Calculated properties

compound, space group, theory, first-stage gravimetric H2 release capacity [%]
BaMg2RhH8, P42/mmc, r2SCAN, 0.11